* Ni2Mg2Sr (I4/mmm): DFT (r2SCAN) field gradient Vzz (Sr) 4.49 ×10²¹ V/m², field gradient's asymmetry (Sr) 0.00, quadrupole coupling size (Sr) 33.1 MHz, highest NQR line (Sr) 5.51 MHz, field gradient Vzz (Mg) 0.27 ×10²¹ V/m², field gradient's asymmetry (Mg) 0.00
* ferroelectric Ta2Bi2SrO9: r2SCAN+rVV10 (remark: or more) electron mass in the heaviest direction 50 mₑ
* ScYO3 (Imma): r2SCAN shifted to the HSE06 gap refractive index at long wavelengths 2.01, electronic permittivity 4.03, refractive index at 589 nm 2.04, birefringence at long wavelengths 0.053, birefringence at 589 nm 0.053, Abbe number 40
* CoTe2O5 (Pbcn): r2SCAN+U distance to the next valence band of its spin 0.38 eV
* ordered CaIrSi0.75Ge0.25 (R3): DFT (LDA) volume 20.4 Å³ per atom
* AlGa3Sr3 (C2/m): DFT (r2SCAN) elastic constant (C44) 34.7 GPa, elastic constant (C55) 22.6 GPa, elastic constant (C66) 27.1 GPa, elastic constant (C15) -4.6 GPa, elastic constant (C25) 3.4 GPa, elastic constant (C35) -2.2 GPa
* beta-SrCN2: r2SCANh theoretical band gap 4.21 eV
* FeB2O4 (P-1): r2SCAN+U energy above hull 17 meV/atom, density 4.14 g/cm³
* In3Pt4Mg2 (Cmce): DFT (r2SCAN) reflectance (450 nm) 52 %, reflectance (550 nm) 61 %, reflectance (633 nm) 65 %, reflectance (650 nm) 67 %
* La4SiSbS2 (P2/m), 121Sb Mössbauer spectrum: r2SCAN+rVV10 isomer shift against InSb (Sb) 1.08 mm/s, quadrupole coupling (Sb) -0.96 mm/s, field gradient Vzz (Sb) 2.19 ×10²¹ V/m², field gradient's asymmetry (Sb) 0.77
* C14H10O4S2 (C2/c): r2SCAN+rVV10 electrons per atom (filled shells, S 3p) 3.8, band centre from the valence band top (filled shells, S 3p) -3.23 eV
* P-31m CdAs2O6(10-11) on I-42d CuInSe2(110): r2SCAN+rVV10 with HSE06 band edges valence offset (film less substrate) -2.99 eV, conduction offset (film less substrate) 0.490 eV
* Sn3O4 (Pbam): hybrid DFT (HSE06) theoretical least direct gap 1.82 eV, theoretical band gap with spin-orbit coupling 1.78 eV, theoretical least direct gap with spin-orbit coupling 1.82 eV; vs lab value: Sn3O4 (phase not stated): optical gap 2.62 eV (hydrothermally grown microspheres)
* Rh (001) on a thortveitite-structured Y2Si2O7 (111) substrate: r2SCAN+rVV10 spacing 1.73 Å
* ZnIr3Rh4 (C2/m): DFT (r2SCAN) absorption of a small sphere in water (400 to 700 nm) 7.1 μm²/μm³, absorption of a small sphere in water (700 to 1350 nm) 1.6 μm²/μm³
* ordered Rb1.5Na0.5AuBi (Pm): r2SCAN shifted to the HSE06 gap + spin-orbit coupling refractive index at long wavelengths 3.04, electronic permittivity 9.26, refractive index at 589 nm 3.91, birefringence at long wavelengths 0.695, birefringence at 589 nm 1.559, onset of direct absorption at 1 per μm 1.32 eV
* C12H13N3O6 (P2_1): r2SCAN+rVV10 electron density of states mass 9.0 m_e, effective density of conduction states at 300 K 6.7e+20 per cm³, distance to the next conduction band 0.00 eV, hole mass 9.4 m_e, hole density of states mass 7.2 m_e, effective density of valence states at 300 K 4.9e+20 per cm³
* OsBa2N4 (P2_1/m): DFT (r2SCAN) energy above hull 28 meV/atom, cohesive energy 5.13 eV/atom, density 6.20 g/cm³, formation energy with spin-orbit coupling -0.651 eV/atom
* GeSe (100)/Sr4P2O (001) junction: r2SCAN+rVV10 work of separation 0.94 J/m², shortest distance across 2.47 Å, interface dipole 1.56 eV
* Ba5As2OSe (Cmc2_1): r2SCAN+rVV10 energy above hull 46 meV/atom, cohesive energy 4.43 eV/atom, density 5.15 g/cm³
* D023 Pd3Mn: DFT (r2SCAN) magnetic moment 0.00 μB per atom
* Pd3NiZrHf2As4 (Pm), p-type transport: HSE06 + spin-orbit coupling Seebeck coefficient at 300 K (doping 1e+18 per cm³) -3 μV/K, Seebeck coefficient at 300 K (doping 1e+19 per cm³) -2 μV/K, Seebeck coefficient at 300 K (doping 1e+20 per cm³) 1 μV/K, Seebeck coefficient at 300 K (doping 1e+21 per cm³) 22 μV/K
* Al2B4N5P (R3), sheet, 2 layers: HSE06+D3 cleavage energy 0.41 J/m²
* MgLiRbO2 (C2/m): vdW-DF-cx electron effective mass 0.39 electron masses